With DFT (r2SCAN), we obtain for Sr2PdNpO6 (C2/m) an energy above hull of 57 meV/atom, a cohesive energy of 5.61 eV/atom, a density of 6.81 g/cm³ and a formation energy with spin-orbit coupling of -2.728 eV/atom.
Calculations on Na2Ti3O7 (P21/m) with vdW-DF2 yield a formation energy of -3.1 eV per atom. In experiments on it, the formation enthalpy is -3489.5 kJ/mol, or -3.0138 eV/atom (298 K).
Calculations on KLi2PTe4 (I-42m) with DFT (r2SCAN) yield an electronic permittivity by r2SCAN of 6.17.
Calculations on Bi2O2(SO4) (C2/c) with DFT (r2SCAN) yield a nearest neighbours (S–O) of 1.48 Å and a nearest neighbours (Bi–O) of 2.24 Å.
Calculations on Rb4Ce3BiS8 (R-3m) with r2SCAN+rVV10 yield a band centre from the valence band top (filled shells, Bi 6s) of -11.17 eV, an electrons per atom (filled shells, Bi 6p) of 2.1, an electrons per atom (filled shells, S 3p) of 4.9 and a band centre from the valence band top (filled shells, S 3p) of -3.04 eV.
Calculations on KBa2CoO4 (I4/mmm) with r2SCAN+U yield a formation energy of -2.1 eV per atom.
Calculations on Al on Si's site in Ca3In2Si3O12 (Ia-3d) (in the growth that favours it most) with r2SCAN with HSE06 band edges (remark: further charges may be stable) yield a formation energy with Fermi level at valence band top (charge +1) of 1.73 eV, a formation energy with Fermi level at valence band top (charge 0) of 1.38 eV and a formation energy with Fermi level at valence band top (charge -1) of 3.00 eV.
Calculations on La2Ni2Ag (P4/mbm) with DFT (r2SCAN) yield a reflectance (450 nm) of 55 %, a reflectance (550 nm) of 59 %, a reflectance (633 nm) of 61 % and a reflectance (650 nm) of 62 %.